[r2SCAN+rVV10] K6Na3AlSb4 (P63/mmc), (10-12) surface, ending in half a plane of K over Sb: γ_surf = 0.4 J m⁻²
[r2SCAN] orthorhombic dicalcium stannide: formation energy from the elements = -0.8 eV atom⁻¹
[HSE06] Hf4ZrC4 (No. 87), N_C defect, 1 out of 16 (remark: doubtful: it includes the strain energy of another functional's geometry): substitution energy = -1.8 eV
[r2SCAN + spin-orbit coupling] CdGaCrO4 (No. 74): orbital moment per Cr atom (M ∥ a) = -0.026 μB, orbital moment μ_L of Cr for b-axis magnetisation = -0.024 μB
[r2SCAN] hexagonal niobium diboride: elastic stiffness constant C13 = 193.6 GPa, elastic stiffness constant C33 = 438.9 GPa, elastic stiffness constant C44 = 229.3 GPa, Hill-averaged Poisson ratio = 0.210, v_L (polycrystal) = 9.185 km s⁻¹, transverse sound velocity v_t of the polycrystalline aggregate = 5.563 km s⁻¹
[r2SCAN] TiNi5Sb (No. 123), Sb-121 Moessbauer spectrometry: Sb Mössbauer isomer shift with respect to InSb = 1.46 mm/s, Sb quadrupole coupling constant = 1.96 mm/s, EFG tensor eigenvalue V_zz for Sb = -4.48 ×10²¹ V/m², EFG asymmetry (Sb) = 0.00
[r2SCAN with spin-orbit coupling in second variation] SrMnBi2 (No. 139): orbital moment m_L of the most magnetic atom calculated with r²SCAN = 0.070 μB
[r2SCAN+rVV10] Ba3S4I2 (No. 15): E above hull = 0.0 meV/atom, cohesive energy E_c = 4.29 eV atom⁻¹, theoretical density = 4.45 g/cm³, DFT+SOC formation energy = -1.848 eV atom⁻¹
[r2SCAN] Rh4ZnAl3 (No. 47): mean imaginary dielectric constant ε₂ due to interband transitions at wavelengths of 800 to 2500 nm = 21
[r2SCAN+U+rVV10] KCaCo2Cl8 (P-1): electron effective mass m* = 12.00 mₑ
[r2SCAN+D3(BJ)] InGaSSe (No. 8), 2D form, 2-layer slab: cleavage energy E_cl = 0.4 J m⁻²
[r2SCAN0] cubic perovskite potassium nickel trifluoride: elastic stiffness constant C33 = 178 GPa, elastic stiffness constant C44 = 41.4 GPa, elastic stiffness constant C66 = 41.4 GPa
[r2SCAN+rVV10] SrMgSn2Cl8 (No. 10): energy separation between the two highest valence bands = 0.23 eV
[r2SCAN] NpRhIr2B2 (No. 65): magnetic moment per atom = 0.6 μ_B/atom
[r2SCAN+U] BaCuPd2F8 (No. 2): average net Bader charge per Ba atom = 1.75 e, average net Bader charge per Cu atom = 1.46 e, average net Bader charge per Pd atom = 1.15 e, average net Bader charge per F atom = -0.69 e
[HSE06 + spin-orbit coupling] CdInPS (No. 160): undoped Seebeck coefficient at 900 K in the density-of-states scattering model = -861 μV K⁻¹
[r2SCAN+rVV10 with HSE06 band edges] Pm-3m CsBr(110) on F-43m TaRuSb(110): valence band step from TaRuSb to CsBr = -3.78 eV, conduction band step from TaRuSb to CsBr = 0.535 eV
[r2SCAN] Ga4BP4Sb(11-20) surface (No. 160), 3.8 Å thick: average distance from each atom to its closest neighbor = 2.200 Å, z_max − z_min of the slab's atomic positions = 2.940 Å, smallest interatomic separation = 1.863 Å
[PET-MAD-S 1.6 (machine-learned potential)] Ta2V2CN (P-3m1): lowest zone-centre optic mode frequency (negative when imaginary) = 37.23 cm⁻¹
[r2SCAN] infinite-layer SrCuO2 (No. 123), Cu–Sr antisite pair, charge: 0 (remark: ends as another defect, in which an exchanged atom lies far from the site that it was given): swap energy ΔE_swap for two nearby atoms = 3.15 eV
[r2SCAN with HSE06 band edges] anatase TiO2 (I41/amd), N on O's site, in the growth that favours it most (remark: further charges may be stable): E_f(q = +3, E_F = E_VBM) = -2.99 eV, E_f(q = +2, E_F = E_VBM) = -1.20 eV, E_f(q = 0, E_F = E_VBM) = 2.52 eV, E_f(q = -1, E_F = E_VBM) = 4.18 eV
[r2SCAN] Li2Gd4Bi8O19 (No. 5): formation energy from the elements = -2.1 eV atom⁻¹
[r2SCAN] Ni2SnAs (Pmmn): stiffness matrix element C11 = 196 GPa, stiffness matrix element C12 = 116 GPa, stiffness matrix element C13 = 110 GPa, stiffness matrix element C22 = 181 GPa, stiffness matrix element C23 = 111 GPa, stiffness matrix element C33 = 190 GPa
[r2SCAN+U] Na2FeRhO4 (P2/m): E above hull = 0.0 meV/atom, theoretical density = 5.24 g/cm³